Ge1 O6 Sn1 V1 [P4_2nm] by r2SCAN+U -> high-frequency edge of the phonon DOS 819 1/cm, first moment of the normalized phonon density of states 414 1/cm, Debye characteristic temperature from the first moment of the phonon spectrum 794 K, largest gap in the phonon spectrum 12 1/cm, ZPE 77.0 meV per atom, specific heat c_v at 298 K 0.473 J g⁻¹ K⁻¹
CrS [P63/mmc] by r²SCAN (remark: not the ground state) -> K_0 80 GPa
In1 O14 P2 Sb3 [P1] by r2SCAN+rVV10 -> ΔH_f -1.84 eV atom⁻¹
As16 Ba4 Ga4 K3 Mn12 [P-3m1] by r²SCAN -> theoretical density 4.80 g cm⁻³, signed distance to the hull of all other phases (positive above) 79 meV per atom, energy of cohesion 3.44 eV atom⁻¹, N(E_F) 0.09 per eV per atom
Ga3AlSb4 [P-43m], Cr on Ga's site, in the growth that favours it most by r2SCAN+rVV10 with HSE06 band edges -> ΔH_f (E_F = E_VBM + E_g/2) 1.51 eV
perovskite LaLuO3 by r²SCAN -> compressive thermal stress along a per unit temperature rise in a fixed cell at 300 K 3.1 MPa/K, thermal pressure coefficient along the b axis at 300 K 3.0 MPa/K, thermal pressure slope ∂P_th/∂T along c at 300 K 4.2 MPa/K
Ga6 La3 Mg5 Sc1 [F222], on the lattice of La3Y5ScGa6 by r²SCAN -> calculated VBM–CBM gap 0.00 eV
UCo2 [Fd-3m] by GGA-PBEsol (remark: without LO-TO splitting) -> maximum zone-center phonon frequency (no LO-TO splitting) 358 1/cm